Ga4SnS7 (Pc) by r2SCAN meta-GGA -> formation energy -0.78 eV/atom
Zr3PtPd2Al3 (P-62m) by optB88-vdW -> formation energy -0.87 eV/atom
ZrSiO4 (Pmn21) by mBEEF -> formation energy -2.99 eV/atom [measured: ZrSiO4 (zircon, I41/amd): formation enthalpy = -2033.4 kJ/mol, or -3.5125 eV/atom]
MgPd2Ga2 (P4/mbm) by r2SCAN meta-GGA -> formation energy -0.57 eV/atom